DFT results

* A-site-ordered perovskite DyCu3Fe4O12: r²SCAN+U vibrational entropy (50 K) 20 J/(mol K), vibrational entropy (100 K) 80 J/(mol K), vibrational entropy (200 K) 228 J/(mol K), vibrational entropy (298 K) 364 J/(mol K), vibrational entropy (600 K) 664 J/(mol K), vibrational entropy (1000 K) 908 J/(mol K)